Q: What does r2SCAN+rVV10 give for InTeI [P21/c]?
A: The vibrational entropy at 50 K is 38.7 J/(mol K), the vibrational entropy at 100 K is 75.6 J/(mol K), the vibrational entropy at 200 K is 122.1 J/(mol K), the vibrational entropy at 298 K is 150.9 J/(mol K), the vibrational entropy at 600 K is 202.8 J/(mol K) and the vibrational entropy at 1000 K is 240.6 J/(mol K).

Q: What does r2SCAN meta-GGA give for LiBaZr2F11 [I4/m]?
A: The CV,m at 50 K is 56 J/(mol K), the CV,m at 100 K is 142 J/(mol K), the CV,m at 200 K is 261 J/(mol K), the CV,m at 298 K is 314 J/(mol K), the CV,m at 600 K is 357 J/(mol K) and the CV,m at 1000 K is 368 J/(mol K).

Task: estimate the r2SCAN meta-GGA result for Mg8Zn3Ga2 [Cmmm].
Answer: E above hull 78 meV per atom, E_coh 1.89 eV atom⁻¹, density of states at the Fermi level 0.35 per eV per atom, γ_bare 10.7 mJ/(mol K²) and ρ_calc 3.27 g/cc

Task: estimate the r2SCAN meta-GGA result for Cu2P7 [C2/m].
Answer: CV,m at 50 K 32.4 J/(mol K), CV,m at 100 K 87.3 J/(mol K), CV,m at 200 K 158.4 J/(mol K), CV,m at 298 K 189.0 J/(mol K), CV,m at 600 K 214.2 J/(mol K) and CV,m at 1000 K 220.5 J/(mol K)

Task: estimate the PBEsol+DMFT result for Ta2VFe3 [R-3m].
Answer: Sommerfeld coefficient γ 31.422 mJ/(mol K²)

Q: What does PBEsol+DMFT give for hcp Ni (+3% shear strain between [1-100] and [11-20])?
A: The Sommerfeld coefficient γ is 28.20 mJ/(mol K²).
In experiments on unstrained Ni (Fm-3m), the Sommerfeld coefficient is 7.02 mJ/(mol K²) (low temperature, low-temperature heat capacity).

Task: estimate the r2SCAN meta-GGA result for cubic Laves phase NbCr2.
Answer: min. optical phonon freq. at Γ (imag. as negative) 195.6 1/cm, orientation-averaged linear thermal expansion coefficient αL(300 K) 5.638 ppm/K, Grüneisen parameter at 300 K 1.468, heat capacity at constant pressure (300 K) 70.77 J/(mol K) and S(298.15 K) 82.62 J/(mol K)
Experiment gives it a heat capacity of 17.45 cal/(mol K) (298 K) and a standard entropy of 83.7 J/(mol K) (cubic, 298 K).

Task: estimate the r2SCAN meta-GGA result for Ta2NiPd6 [Fmmm].
Answer: E above hull 98 meV per atom, E_coh 5.36 eV atom⁻¹, density of states at the Fermi level 0.73 per eV per atom, γ_bare 15.57 mJ/(mol K²), ρ_calc 12.98 g/cc and formation enthalpy with spin-orbit coupling -0.341 eV atom⁻¹